LAK predicts that Ag1 Al1 Ga1 Li1 S4 in I4̄ has a unit cell volume of 338.0 Å³, a number of formula units Z of 2 and a volume per atom of 21.13 Å³.
PBE predicts that famatinite-type Cu₃SbSe₄ has a unit cell volume (Z = 2) of 374.2 Å³.
PBEsol predicts that Gd1 Pd1 Ru1 in Imma has a unit cell volume of 213.4 Å³ and a number of formula units Z of 4.
r2SCAN+rVV10 gives Br2 Cs2 I5 Tl3 in Amm2 a unit cell volume (Z = 2) of 1045 Å³ and a volume per atom of 43.54 Å³.
r2SCAN gives HgSnS in Pmn21 a unit cell volume of 175.0 Å³ and a number of formula units Z of 2.
r2SCAN gives Cd1 Hg2 S3 in P3m1 a unit cell volume (6 atoms) of 154.9 Å³ and a volume per atom of 25.82 Å³.
r2SCAN predicts that Co2 Si6 Ti1 in P3̄m1 has a unit cell volume of 124.8 Å³, a number of formula units Z of 1 and a volume per atom of 13.86 Å³.
r2SCAN+rVV10 predicts that Ba1 Br1 H1 O1 in Pnma has a unit cell volume of 338.6 Å³, a number of atoms in the cell of 16 and a volume per atom of 21.16 Å³.
PBEsol predicts that Cu2 Mg1 Se4 Si1 in Pmn2₁ has a unit cell volume (16 atoms) of 346.2 Å³ and a volume per atom of 21.64 Å³.
r2SCAN gives hexagonal diamond Si in P6₃/mmc a unit cell volume (4 atoms) of 80.46 Å³.
HSE06 gives In3 Ir1 Mg3 Ni2 in P6̄2m a unit cell volume (Z = 1) of 153.8 Å³.
HSE12 gives As1 Au1 Ba1 in P6̄m2 a unit cell volume of 82.39 Å³ and a number of formula units Z of 1.